Calculated properties

## Tc<sub>3</sub>CoSi<sub>2</sub> (P4/mmm)
PBE results
density: 8.87 g/cm³
energy above competing phases: 105 meV/atom
cohesive energy: 6.11 eV/atom
states at Fermi level: 0.87 per eV per atom

## Ca(N<sub>3</sub>)<sub>2</sub> (calcium diazide) (Fddd)
r2SCAN+rVV10 results
density: 2.28 g/cm³
energy above competing phases: 74 meV/atom
cohesive energy: 4.69 eV/atom
experimental value: density 2.2 g/cm³

## half-Heusler TiFeSb, no spin
r2SCAN+rVV10 results
density: 7.39 g/cm³
cohesive energy: 4.44 eV/atom
states at Fermi level: 2.188 per eV per atom

## RbGaF<sub>3</sub> (Fm-3m)
r2SCAN results
density: 4.22 g/cm³
cohesive energy: 3.99 eV/atom

## RbCuFeS<sub>2</sub> (I-4m2)
r2SCAN+rVV10 results
density: 4.39 g/cm³
energy above competing phases: 47 meV/atom
cohesive energy: 4.00 eV/atom

## LiBa2ScO4 (Cmc21)
PBE results
density: 4.74 g/cm³
energy above competing phases: 71 meV/atom
cohesive energy: 5.43 eV/atom

## Ni<sub>4</sub>B<sub>3</sub>N<sub>3</sub> (P3m1)
r2SCAN results
density: 6.52 g/cm³
energy above competing phases: 162 meV/atom
cohesive energy: 5.82 eV/atom
states at Fermi level: 0.45 per eV per atom

## NiFeVO4 (Pnma)
r2SCAN+U results
density: 5.14 g/cm³
energy above competing phases: 101 meV/atom

## Dy<sub>5</sub>Pd<sub>2</sub>Bi (I4/mcm)
r2SCAN results
density: 9.93 g/cm³
energy above competing phases: 5 meV/atom
states at Fermi level: 0.69 per eV per atom

## Rh<sub>2</sub>Pd<sub>4</sub>H (P-3m1)
r2SCAN results
density: 11.65 g/cm³
cohesive energy: 4.19 eV/atom
states at Fermi level: 1.143 per eV per atom

## NaPdP (P2<sub>1</sub>3)
r2SCAN results
density: 4.37 g/cm³
cohesive energy: 3.38 eV/atom
states at Fermi level: 0.21 per eV per atom

## RbVO<sub>3</sub> (rubidium metavanadate) (P4mm)
r2SCAN results
density: 4.20 g/cm³
cohesive energy: 5.20 eV/atom